| formula | space group | theory | result |
|---|---|---|---|
| NiPSe | P3m1 | r²SCAN+rVV10 | cell volume V (3 atoms) 48.36 Å³; volume per atom 16.12 Å³ |
| CsBOS | Cmc21 | r²SCAN+rVV10 | conventional cell volume 395.2 Å³; number of atoms in the cell 16 |